When NbZrBa$_2$O$_6$ (Fm-3m, No. 225) (under 6 GPa) is calculated with PBEsol+DMFT, the Sommerfeld coefficient γ is 8.31 mJ/(mol K²).
When FeAl (Pm-3m) is calculated with PBEsol+DMFT, the Sommerfeld coefficient γ is 11.318 mJ/(mol K²).
We ran PET-OMat, harmonic, on a structure that the potential relaxed and DFT didn't on YFeSc2O6 (Pna21) and found that its upper-to-lower edge frequency ratio of the lowest phonon band gap (machine-learning potential, 1 if no gap) is 1, its vibrational zero-point energy calculated with a machine learning force field is 62.5 meV atom⁻¹ and its vibrational contribution to the entropy at T = 298 K (ML potential) is 198 J/(mol K).
When Au$_3$Rh$_2$Ti$_3$ (P-62m, No. 189) is calculated with DFT-r2SCAN, the energy above the hull (EAH) is 30 meV atom⁻¹, the cohesive energy per atom is 5.01 eV/atom, the N(E$_F$) is 0.73 per eV per atom, the unrenormalised electronic heat capacity coefficient is 13.84 mJ/(mol K²), the ρ$_{calc}$ is 12.13 g/cc and the spin-orbit-corrected formation energy per atom is -0.633 eV/atom.
When FeTlCs$_2$F$_6$ (Fm-3m, No. 225) is calculated with r2SCAN+U, the heat capacity C$_v$ at 50 K is 108 J/(mol K), the heat capacity C$_v$ at 100 K is 159 J/(mol K), the heat capacity C$_v$ at 200 K is 209 J/(mol K), the heat capacity C$_v$ at 298 K is 228 J/(mol K), the heat capacity C$_v$ at 600 K is 243 J/(mol K) and the heat capacity C$_v$ at 1000 K is 247 J/(mol K).
When Sn$_2$NbSc$_3$C$_2$ (P3m1, No. 156) is calculated with DFT-r2SCAN, the energy above the hull (EAH) is 37 meV atom⁻¹, the cohesive energy per atom is 5.76 eV/atom, the N(E$_F$) is 0.59 per eV per atom, the unrenormalised electronic heat capacity coefficient is 11.04 mJ/(mol K²), the ρ$_{calc}$ is 5.83 g/cc and the spin-orbit-corrected formation energy per atom is -0.723 eV/atom.
We ran r2SCAN+U on Ti$_2$LaBaO$_5$ (P4/mmm, No. 123) and found that its energy above the hull (EAH) is 32 meV atom⁻¹, its N(E$_F$) is 0.29 per eV per atom, its unrenormalised electronic heat capacity coefficient is 6.12 mJ/(mol K²) and its ρ$_{calc}$ is 6.13 g/cc.
When a (0001)-oriented surface of elemental manganese (Mn) (P6$_3$/mmc, No. 194) (4.0-Å-thick slab) is calculated with PBEsol+DMFT, the Sommerfeld coefficient γ is 5.750 mJ/(mol K²).
When GaY$_4$Te$_3$ (P2/c, No. 13) is calculated with r2SCAN+rVV10, the energy above the hull (EAH) is 0.0 meV atom⁻¹, the cohesive energy per atom is 4.92 eV/atom, the N(E$_F$) is 0.30 per eV per atom, the unrenormalised electronic heat capacity coefficient is 5.68 mJ/(mol K²), the ρ$_{calc}$ is 5.89 g/cc and the spin-orbit-corrected formation energy per atom is -1.422 eV/atom.
When La$_6$GeAs$_3$P$_2$ (C2/m, No. 12) is calculated with r2SCAN+rVV10, the energy above the hull (EAH) is 58 meV atom⁻¹, the cohesive energy per atom is 5.43 eV/atom, the N(E$_F$) is 0.47 per eV per atom, the unrenormalised electronic heat capacity coefficient is 13.2 mJ/(mol K²) and the ρ$_{calc}$ is 5.70 g/cc.
We ran r2SCAN+U on CaNi4O6 (Cmcm) and found that its energy above the hull (EAH) is 54 meV atom⁻¹, its N(E$_F$) is 0.35 per eV per atom, its unrenormalised electronic heat capacity coefficient is 9.1 mJ/(mol K²) and its ρ$_{calc}$ is 5.69 g/cc.
When Ga$_2$Ag$_5$Mg (I4/mmm, No. 139) is calculated with DFT-r2SCAN, the energy above the hull (EAH) is 39 meV atom⁻¹, the cohesive energy per atom is 2.75 eV/atom, the N(E$_F$) is 0.30 per eV per atom, the unrenormalised electronic heat capacity coefficient is 5.60 mJ/(mol K²) and the ρ$_{calc}$ is 8.53 g/cc.